Computed values

Compound & Symmetry & Case & Functional & Result \\
\hline
La1 N4 Th3 & Cmmm & element: Th & r2SCAN, harmonic & ratio of the frequencies just above and just below the lowest phonon gap in r2SCAN (1 for a gapless spectrum) 1.14; zero-point energy (r2SCAN) 39.9 meV per atom; r2SCAN vibrational entropy at 298 K 234.4 J/(mol K); mean vibration frequency of thorium atoms with the r²SCAN meta-GGA 110 cm⁻¹; Th-sublattice mean force constant at the r2SCAN level 182 N/m; one-dimensional root-mean-square displacement of thorium at 0 K from r2SCAN 0.027 Å \\
Al3 O6 Pt7 & P$\bar{3}$m1 & - & r2SCAN, harmonic & ratio of the frequencies just above and just below the lowest phonon gap in r2SCAN (1 for a gapless spectrum) 1; zero-point energy (r2SCAN) 65.9 meV per atom; r2SCAN vibrational entropy at 298 K 358 J/(mol K) \\
Ge4 Sc2 Ta3 & Pnma & - & r2SCAN, harmonic & ratio of the frequencies just above and just below the lowest phonon gap in r2SCAN (1 for a gapless spectrum) 1.03; zero-point energy (r2SCAN) 33.6 meV per atom; r2SCAN vibrational entropy at 298 K 278.1 J/(mol K) \\
Sc3BiSb2 & Immm & - & r2SCAN, harmonic & ratio of the frequencies just above and just below the lowest phonon gap in r2SCAN (1 for a gapless spectrum) 1.18; zero-point energy (r2SCAN) 26.6 meV per atom; r2SCAN vibrational entropy at 298 K 223.2 J/(mol K) \\